compound & space group & system & experimental value & method & remark & result \\
\hline
orthorhombic SbAsS3 & Pnma & (001) surface, top layer S, then AsS & - & r²SCAN+rVV10 & - & azimuthally averaged tensile surface stress 0.1 N/m \\
monoclinic PtBi2LiO6 & P21/c & - & - & r²SCAN & - & ρ × λ (worst axis) 60.3 ×10⁻¹⁶ Ω m²; spin polarisation of the current -21 % \\
monoclinic Bi3SbTe6 & Cm & - & - & LDA & doubtful: it includes the strain energy of another functional's geometry & formation enthalpy -0.1 eV atom⁻¹ \\
monoclinic Ga2RhMg & P21/c & - & - & r²SCAN & - & interband ε2 at 3 eV 16; interband ε2 at 5 eV 9.8 \\
hexagonal AlMgPm3S7 & P63 & - & - & HSE06 & 4f levels left out & calculated bandgap 3.5 eV \\
In2AsP & P-4m2 & interstitial P, in the growth that favours it most & - & r²SCAN+rVV10 with HSE06 band edges & - & charge-state +1 formation energy (EF at the VB maximum) 2.02 eV; charge-state 0 formation energy (EF at the VB maximum) 2.68 eV; charge-state -1 formation energy (EF at the VB maximum) 3.66 eV \\
Bi2MoO6 & Pbca & - & - & r²SCAN & - & electric field gradient Vzz at Bi -35.9 ×10²¹ V/m²; η of the EFG at Bi 0.39; magnitude of the Bi quadrupole coupling constant 367 MHz; highest nuclear quadrupole resonance frequency of bismuth 60.4 MHz; electric field gradient Vzz at Mo -14.9 ×10²¹ V/m²; η of the EFG at Mo 0.57 \\
rhombohedral Be4NaP3 & R-3m & - & - & PET-OMat-S (machine-learned potential) & - & formation enthalpy -0.4 eV atom⁻¹ \\
orthorhombic yttrium trifluoride & Pnma & CB electrons & - & r²SCAN + spin-orbit coupling & - & 300 K Seebeck coefficient when doped to 1e+18 carriers per cubic centimeter -722 uV/K; 300 K Seebeck coefficient when doped to 1e+19 carriers per cubic centimeter -524 uV/K; 300 K Seebeck coefficient when doped to 1e+20 carriers per cubic centimeter -326 uV/K; 300 K Seebeck coefficient when doped to 1e+21 carriers per cubic centimeter -139 uV/K \\
PbS (111) on a rhombohedral Al2O3 (0001) substrate & - & - & - & r²SCAN+rVV10 & - & work of separation 1.04 J/m2; shortest interfacial contact distance 2.27 Å; interface dipole potential 0.292 eV \\
amorphous Al–Si–Ba–O (16 at.% Al, 13.7 at.% Si, 9.4 at.% Ba and 60.9 at.% O) & - & - & - & r²SCAN+rVV10 & a learned potential made the glass; this method failed its lab check; its conductivities tend to be low & vibrational thermal conductivity at 100 K in the Allen–Feldman model 0.349 W m⁻¹ K⁻¹; vibrational thermal conductivity at 150 K in the Allen–Feldman model 0.479 W m⁻¹ K⁻¹; vibrational thermal conductivity at 200 K in the Allen–Feldman model 0.569 W m⁻¹ K⁻¹; vibrational thermal conductivity at 250 K in the Allen–Feldman model 0.634 W m⁻¹ K⁻¹; vibrational thermal conductivity at 400 K in the Allen–Feldman model 0.746 W m⁻¹ K⁻¹; vibrational thermal conductivity at 500 K in the Allen–Feldman model 0.785 W m⁻¹ K⁻¹ \\
amorphous Hf0.6Ta0.4O2.2/GaN stack & - & - & - & r²SCAN with hybrid band edges & a learned potential made the glass & valence-edge offset (barrier for holes from GaN into Hf0.6Ta0.4O2.2) 1.181 eV \\
tetragonal indium & I4/mmm & - & a = 3.251, c = 4.947 Å (body-centred tetragonal) & PBEsol & - & unit-cell edge length a 3.179 Å; lattice parameter c 5.061 Å \\
monoclinic NiCa3Ge3 & C2/m & - & - & r²SCAN & - & ρ × λ (worst axis) 50.5 ×10⁻¹⁶ Ω m² \\
CaTe (100) on a Sr2Ge (100) substrate & - & - & - & r²SCAN+rVV10 & - & work of separation 0.483 J/m2; shortest interfacial contact distance 3.26 Å; interface dipole potential 0.431 eV \\
triclinic C9H9F3N4O4 & P-1 & - & - & r²SCAN+rVV10 & - & E_hull 207 meV atom⁻¹; cohesive energy Ec 4.87 eV atom⁻¹; ρ 1.83 g/cm³ \\